Computed values

## P2/c Lu2WO6(001) on Fd-3m Si(110)
r2SCAN+rVV10 results
W_sep: 2.08 J m-2
minimum distance across the interface d_min: 1.69 Å
dipole-induced potential shift at the interface: -1.47 eV

## B₂Mn (space group P6/mmm)
PBEsol results
remark: not the ground state
density ρ: 5.779 g/cm3
mean nearest-neighbor separation: 1.890 Å
a: 2.972 Å
c-axis lattice parameter: 2.875 Å
mean interatomic distance between manganese and its 12 nearest neighbouring atoms: 2.239 Å
experiment: density 5.34 g/cm³ (hexagonal, theoretical density), a = 3.009, c = 3.037 Å (hexagonal)

## Rb3KMo2O8 (space group P-3m1)
r2SCAN shifted to the HSE06 gap results
direct absorption onset at α = 1 μm⁻¹: 6.21 eV
calculated absorption onset relative to the band gap: 0.07 eV
direct absorption onset at α = 10 μm⁻¹: 6.25 eV
direct-transition absorption coefficient α(589 nm): 0.00 per μm
ideal PCE at 0.5 μm absorber thickness (direct transitions only): 0.0 %

## Mo₂O₈Zr (space group C2/m), Zr-on-Mo antisite defect (Zr_Mo)
HSE06 results
remark: further charges may be stable
(+4/+2) CTL above the VBM: 1.54 eV
(+4/+2) CTL below the CBM: 2.89 eV
(+2/+1) CTL above the VBM: 1.91 eV
(+2/+1) CTL below the CBM: 2.52 eV
(+1/-2) CTL above the VBM: 1.98 eV
(+1/-2) CTL below the CBM: 2.45 eV